First-principles data

Formula & Symmetry & Case & Method & Remark & Result \\
\hline
Au3 Ga1 Zr2 & Fmmm, no. 69 & - & DFT (r2SCAN) & metallic, and in good metals electrons carry most of the heat & B/G 2.67; speed of longitudinal sound waves 4.11 km/s; vt 2.05 km/s; average speed of sound 2.30 km/s; Debye temperature 261 K; minimal lattice thermal conductivity (k_min) 0.66 W/(m K) \\
Ba3Rh2HfO9 & P-3m1 & at 300 K & DFT (r2SCAN) & - & median free path of the heat carriers 37 nm; median heat-carrier speed 3.1 km/s; median heat-carrier lifetime 11 ps \\
La2Pt3Zn4In & P-4m2 & - & DFT (r2SCAN) & - & C_abs/V of a small sphere in water (400–700 nm) 21 μm²/μm³; C_abs/V of a small sphere in water (700–1350 nm) 5.1 μm²/μm³ \\
BaNiRuO6 & C2 & - & DFT (r2SCAN) & - & Néel temperature 99 K; mean-field critical temperature 212 K; Curie–Weiss temperature -130 K; magnon bandwidth 161 meV; maximum magnon velocity 38 km/s; lowest magnon propagation speed 14 km/s \\